Computed values

According to r2SCAN+rVV10, monoclinic PbCaSr<sub>2</sub>Se<sub>4</sub> [P2/m] has an energy offset between the first and second valence bands of 0.53 eV.
At the r2SCAN+rVV10 level, monoclinic UPb<sub>2</sub>Li<sub>2</sub>S<sub>6</sub> [C2/m] shows an energy offset between the first and second valence bands of 0.30 eV.
At the r2SCAN level, rhombohedral PtY<sub>3</sub>Rb<sub>3</sub>O<sub>8</sub> [R-3m] shows an energy offset between the first and second valence bands of 0.02 eV.
At the r2SCAN+rVV10 level, monoclinic Ba<sub>2</sub>P<sub>3</sub> [P2<sub>1</sub>/c] shows an energy offset between the first and second valence bands of 0.05 eV.
According to r2SCAN, trigonal Na<sub>6</sub>Po<sub>2</sub>O [P-3m1] has an energy offset between the first and second valence bands of 0.32 eV.
According to r2SCAN+rVV10, orthorhombic BiCs<sub>2</sub>Sb<sub>2</sub> [Fmmm] has an energy offset between the first and second valence bands of 0.71 eV.
According to r2SCAN, orthorhombic PdK<sub>2</sub>O<sub>2</sub> [Immm] has an energy offset between the first and second valence bands of 0.75 eV.
According to r2SCAN+rVV10, Bi3InTe6 [R3m] has an energy offset between the first and second valence bands of 0.21 eV.
At the r2SCAN level, monoclinic Ga<sub>10</sub>PdSr<sub>3</sub>O<sub>20</sub> [C2/m] shows an energy offset between the first and second valence bands of 0.24 eV.
According to r2SCAN+rVV10, tetragonal In<sub>5</sub>CuSe<sub>8</sub> [P-42m] has an energy offset between the first and second valence bands of 0.00 eV.
According to r2SCAN, orthorhombic Cd<sub>2</sub>GeAs<sub>4</sub> [Pnma] has an energy offset between the first and second valence bands of 0.20 eV.
According to r2SCAN, cubic Li<sub>9</sub>NS<sub>3</sub> [Pm-3m] has an energy offset between the first and second valence bands of 0.00 eV.